DFT results

We ran DFT-r2SCAN on ordered Cd0.25Zn0.75Te (space group P-4m2) (under biaxial strain of +0.8% in the (001) plane) and found that its E_strained − E_unstrained is 0.698 meV/atom and its mean in-plane stress (negative in compression) is 0.461 GPa.

When the interface between Pd and Cd2SeTe(001) is calculated with r2SCAN with HSE06 band edges (remark: this method failed a lab check: a barrier's change between two contacts on one III–V crystal; this method failed a lab check: a barrier's change between two nitrides or other such compounds on Si or Ge), the EF − Ev at the interface is 0.88 eV.